[DFT (r2SCAN)] Hf5Ge3 (P6_3/mcm, no. 193): volume of the conventional unit cell = 302.4 Å³, number of formula units Z = 2, volume per atom = 18.90 Å³
[DFT (PBE)] AuCu3-type YIn3 (Pm-3m, no. 221): volume of the conventional unit cell = 100.8 Å³, number of formula units Z = 1
[r2SCAN+rVV10] BaSrTcO4 (P4/nmm, no. 129): volume of the conventional unit cell (Z = 2) = 204.1 Å³
[r2SCAN+rVV10] CsHf12Sb6P6Te3 (P31m, no. 157): volume of the conventional unit cell (Z = 1) = 709.0 Å³, volume per atom = 25.32 Å³
[r2SCAN+rVV10] CrS2 (P-3m1, no. 164): volume of the conventional unit cell (Z = 1) = 51.66 Å³
[DFT (PBEsol)] CdHg2STe2 (P3m1, no. 156): volume of the conventional unit cell (6 atoms) = 187.8 Å³, volume per atom = 31.30 Å³
[r2SCAN+rVV10] WSBr4 (I4): volume of the conventional unit cell (Z = 2) = 365.2 Å³
[PET-MAD-S 1.6 (machine-learned potential)] Ag5SbS4 (C2/m, no. 12): volume of the conventional unit cell = 404.7 Å³, number of atoms in the cell = 20, volume per atom = 20.23 Å³
[DFT (r2SCAN)] FeBeB (Pnma, no. 62): volume of the conventional unit cell = 90.36 Å³, number of atoms in the cell = 12
[DFT (r2SCAN)] Cs2BaPbF6 (P2_1/c, no. 14): volume of the conventional unit cell = 468.8 Å³, number of atoms in the cell = 20
[DFT (r2SCAN)] ordered Cd0.5Zn0.5O (P3m1, no. 156): volume of the conventional unit cell (16 atoms) = 225.0 Å³
[DFT (r2SCAN)] ordered Zr0.5Ti0.5C (P4/mmm, no. 123): volume of the conventional unit cell = 46.86 Å³, number of atoms in the cell = 4, volume per atom = 11.72 Å³
[GFN1-xTB (tight binding)] Co2NiSi6 (P-3m1, no. 164): volume of the conventional unit cell (9 atoms) = 126.0 Å³
[SevenNet-l3i5 (machine-learned potential)] HfNb2TiSi8 (Amm2, no. 38): volume of the conventional unit cell = 365.9 Å³, number of formula units Z = 2
[DFT (r2SCAN)] GaTiOF5 (P1): volume of the conventional unit cell = 100.6 Å³, number of atoms in the cell = 8
[revPBE] Co (Fm-3m, no. 225): volume of the conventional unit cell (4 atoms) = 44.45 Å³, volume per atom = 11.11 Å³